First-principles data

crystal, space group, functional, remark, result
cubic ThZr₂N₄, "Fd3̄m, #227", r²SCANh, -, ΔHf -1.83 eV per atom
K2Pa2UTe6, C2/m, r²SCAN+rVV10, -, mean net atomic charge of K from Bader analysis 0.80 e; mean net atomic charge of Pa from Bader analysis 1.82 e; mean net atomic charge of U from Bader analysis 1.67 e; mean net atomic charge of Te from Bader analysis -1.15 e
SrCd2As2, P-3m1, r2SCAN meta-GGA, -, incompressibility 53 GPa
cubic Ca₂RuAlO₆, "Fm3̄m, #225", HSE06 hybrid DFT, not the ground state, ν_VRH 0.259; longitudinal acoustic velocity (polycrystalline average) 8.568 km s⁻¹; vt (polycrystal) 4.883 km s⁻¹; θD^el 731.2 K